r2SCAN meta-GGA predicts that TaCoNiZn (F-43m) has an absorption of a small sphere in water (400 to 700 nm) of 10 μm²/μm³ and an absorption of a small sphere in water (700 to 1350 nm) of 2.9 μm²/μm³.
r2SCAN meta-GGA gives La3Ge3Si2 (Cmcm) an absorption of a small sphere in water (400 to 700 nm) of 17 μm²/μm³ and an absorption of a small sphere in water (700 to 1350 nm) of 5.0 μm²/μm³.